Computed values

orthorhombic Fe5CoPdPt3 (Pmm2)
functional: r²SCAN
unit cell volume (Z = 1): 134.5 Å³

ScAlO3 (R3c)
functional: GGA-PBE
conventional cell volume (hexagonal axes, Z = 6): 302.0 Å³

rhombohedral CsRbPtH2 (R3m)
functional: r²SCAN
cell volume (hexagonal axes, Z = 3): 455.5 Å³
volume per atom: 30.36 Å³

tetragonal Cu2SiTe4 (I-42m)
functional: r2SCAN+rVV10
unit cell volume: 377.6 Å³
number of atoms in the cell: 14

tetragonal Y3PdLiAg (I4/mmm)
functional: r²SCAN
volume of the unit cell: 559.1 Å³
number of atoms in the cell: 24
volume per atom: 23.30 Å³

orthorhombic Ta5Nb2W (Pbam)
functional: r²SCAN
unit-cell volume: 285.6 Å³
number of formula units Z: 2

tetragonal Ir4Ni3Ga (I4/mmm)
functional: MACE-MPA-0 (machine-learned potential)
unit cell volume: 210.8 Å³
number of atoms in the cell: 16

monoclinic Zr3N4 (trizirconium tetranitride) (P2_1/m)
functional: r²SCAN
cell volume (14 atoms): 177.4 Å³
volume per atom: 12.67 Å³

tetragonal TiNb2Fe2Ru2Ga (P-4m2)
functional: GGA-PBEsol
volume of the unit cell (Z = 1): 110.6 Å³

trirutile-type magnesium ditantalate
functional: GGA-PBEsol
cell volume V: 205.1 Å³
number of atoms in the cell: 18
volume per atom: 11.39 Å³

GaS (Amm2)
functional: r2SCAN+D3(BJ)
cell volume (16 atoms): 342.1 Å³

hexagonal Ti5Sn3 (P6_3/mcm)
functional: r2SCAN+rVV10
unit-cell volume: 300.8 Å³
number of formula units Z: 2